r2SCAN+rVV10 shifted to the HSE06 gap predicts that Na3Ca3AlSb4 [P63mc] has a calculated onset above band gap of 0.84 eV, an onset of direct absorption at 10 per μm of 2.51 eV, a direct absorption at 589 nm of 2.6 per μm and an efficiency of an ideal solar cell 0.5 μm thick by direct absorption of 17.8 %.
r2SCAN+rVV10 shifted to the HSE06 gap gives Cs2Bi2USe6 [C2/m] a calculated onset above band gap of 0.60 eV, an onset of direct absorption at 10 per μm of 3.83 eV, a direct absorption at 589 nm of 0.00 per μm and an efficiency of an ideal solar cell 0.5 μm thick by direct absorption of 3.9 %.